Simulation summary

Crystal; Symmetry; Theory; Remark; Result
CoPt2Ni; Pmmm; DFT (PBE); -; magnetic moment per formula unit 3.25 μB
Co3Ge2; R-3m; r2SCAN meta-GGA; other calculations of this phase find no net moment; total magnetic moment 1.66 μB per formula unit
MnNi2Sb; P63/mmc; DFT (PBEsol); another spin order may be lower; net magnetic moment 4.1 μB per formula unit
Ti2CoCu; P4/mmm, no. 123; r2SCAN meta-GGA; -; magnetic moment 0.04 μB/formula unit
WSe2; R3m, no. 160; HSE06+D3; -; net moment per formula unit 0.00 μB
MnV2O5; P-1, no. 2; r2SCAN+U; -; net magnetisation per formula unit 7.00 μ_B
DySI; Pmmn; r2SCAN+D3(BJ); not the ground state; net moment per formula unit 5.00 μB
Fe2Ir4Cu3; C2/m, no. 12; DFT (PBEsol); another spin order may be lower; total spin moment 5.15 μB/formula unit
RaAc9Sb6Te3Se; P4/mmm, no. 123; r2SCAN+rVV10; -; net magnetisation per formula unit 0.00 μ_B
Na5Ce2F12; C2/m, no. 12; r2SCAN+U; -; magnetic moment per formula unit 1.00 μB
SrCaCo4O8; Imm2, no. 44; r2SCAN meta-GGA; -; total magnetization 0.00 μB per formula unit
GdOF; P4/nmm, no. 129; r2SCAN+SOC; other calculations of this phase find no net moment; total magnetic moment per formula unit 6.98 μB
MnOs2Al3Ge2; P4/mmm, no. 123; r2SCAN meta-GGA; -; net magnetisation per formula unit 0.00 μ_B
NbI3Br2; C2/m, no. 12; r2SCAN+D4; -; magnetic moment per formula unit 0.00 μB
RbLu2F7; Cmmm, no. 65; DFT (PBE); -; net moment 0.00 μB/formula unit
In5Al7O18; Cm, no. 8; HSE06 hybrid DFT; -; net moment 0.00 μB/formula unit
HfTa3Ga2; P-6m2; r2SCAN meta-GGA; -; magnetic moment 0.00 μB/formula unit
RbVI3; P63/mmc, no. 194; r2SCAN meta-GGA; -; total magnetic moment per formula unit 0.00 μB
Rb2TlBiO3; P213, no. 198; r2SCAN+rVV10; -; magnetic moment 0.00 μB/formula unit
tetragonal perovskite SrNbO3; I4/mcm, no. 140; r2SCAN meta-GGA; -; net magnetisation per formula unit 0.00 μ_B
NaZnNb3O9; Cc, no. 9; r2SCAN meta-GGA; -; total magnetic moment 0.00 μB per formula unit
andradite garnet Ca3Fe2Si3O12; -; PBE0; in its own antiferromagnetic order; net magnetic moment 0.00 μB/formula unit
CoCu3; Cmmm; LAK; another spin order may be lower; net magnetic moment 1.86 μB per formula unit
Ti3Ru; Fm-3m, no. 225; r2SCAN meta-GGA; -; total spin moment per formula unit 2.9 μB
orthorhombic CrAs; -; DFT (PBE); other calculations of this phase find no net moment; net moment 2.43 μB/formula unit
CsAuCl3; P4/mbm, no. 127; r2SCAN+rVV10; -; net magnetic moment 0.00 μB/formula unit
Re2Be; P63/mmc, no. 194; r2SCAN meta-GGA; -; total spin moment per formula unit 0.00 μB
Na8Li25F33; P-3m1, no. 164; r2SCAN+rVV10; -; total magnetization 0.00 μB per formula unit
Ba3Gd4O9; R3, no. 146; r2SCAN meta-GGA; -; net moment 0.00 μB/formula unit
NaRhF4; Cmmm; r2SCAN meta-GGA; -; net magnetic moment 0.00 μB/formula unit
CeZrCSe; P63mc, no. 186; DFT (PBE); -; magnetic moment 0.00 μB per formula unit
La2Cu2O5; Pbam; r2SCAN+U; -; net magnetic moment 0.00 μB/formula unit